r2SCAN meta-GGA gives β-manganese tetraborate a total spin moment per formula unit of 0.00 μB.
HSE06 hybrid DFT gives tetragonal MgZnO2 (space group I-42d, no. 122) a total spin moment per formula unit of 0.00 μB.
r2SCAN meta-GGA gives monoclinic Sc2CuSi (space group P21/m, no. 11) a total spin moment per formula unit of 0.8 μB.
r2SCAN meta-GGA gives orthorhombic Ca3Pt2P3 (space group Cmcm, no. 63) a total spin moment per formula unit of 0.00 μB.
r2SCAN meta-GGA predicts that tetragonal V4Mo3Fe (space group P4/mmm, no. 123) (remark: doubtful) has a total spin moment per formula unit of 0.46 μB.
PBEsol+SOC gives trigonal MnN2Se2 (space group P-3m1, no. 164) (remark: another spin order may be lower) a total spin moment per formula unit of 2.88 μB.
HSE06 hybrid DFT predicts that wurtzite beryllium telluride has a total spin moment per formula unit of 0.00 μB.
r²SCAN+rVV10 gives trigonal AgNiRhCl6 (space group P-31m, no. 162) (remark: another spin order may be lower) a total spin moment per formula unit of 2.00 μB.
r2SCAN meta-GGA gives orthorhombic Cr2VBO6 (space group Pnma, no. 62) a total spin moment per formula unit of 0.00 μB.
r2SCAN meta-GGA gives alpha-ThSi2-type lanthanum digermanide a total spin moment per formula unit of 0.00 μB.
r2SCAN meta-GGA predicts that orthorhombic PbVAlO4 (space group Cmce, no. 64) has a total spin moment per formula unit of 0.00 μB.
r2SCAN meta-GGA gives CsLiWO4 (space group P63) a total spin moment per formula unit of 0.00 μB.
DFT (PBEsol) gives rhombohedral Cs2RhCl3I3 (space group R3m, no. 160) (remark: doubtful: the smearing may have much effect on the result; another spin order may be lower) a total spin moment per formula unit of 1.01 μB.
DFT (PBE) gives tetragonal Heusler Rh2CoSb a total spin moment per formula unit of 2.07 μB.
r2SCAN meta-GGA predicts that rhombohedral Ba4ScIr3O12 (space group R-3m, no. 166) has a total spin moment per formula unit of 0.00 μB.
r²SCAN+U gives monoclinic Tl2MoF5 (space group C2/c, no. 15) a total spin moment per formula unit of 0.00 μB.
r²SCAN+rVV10 predicts that orthorhombic CsTi3O6 (space group Immm, no. 71) (remark: the magnetic order is undecided) has a total spin moment per formula unit of 1.0 μB.
PBE+U predicts that orthorhombic Li2MnF6 (lithium hexafluoromanganate(IV)) (space group Cmmm, no. 65) (remark: another spin order may be lower) has a total spin moment per formula unit of 3.00 μB.
r²SCAN+D4 gives A-type cerium(III) oxide (remark: in its own antiferromagnetic order) a total spin moment per formula unit of 0.00 μB.
r2SCAN meta-GGA gives Li4Mn2P3 (space group Imm2) (remark: the magnetic order is undecided) a total spin moment per formula unit of 0.00 μB.
r²SCAN+rVV10 gives rhombohedral NaHoGe2Te4 (space group R-3m, no. 166) (remark: 4f moments left out) a total spin moment per formula unit of 0.00 μB.
r2SCAN meta-GGA predicts that trigonal AcTh3N5 (space group P3m1, no. 156) has a total spin moment per formula unit of 0.00 μB.
r²SCAN+rVV10 gives RhPd5 (space group P-3m1) a total spin moment per formula unit of 3.1 μB.
HSE06 hybrid DFT predicts that monoclinic CuGaOS (space group P21/c, no. 14) has a total spin moment per formula unit of 0.00 μB.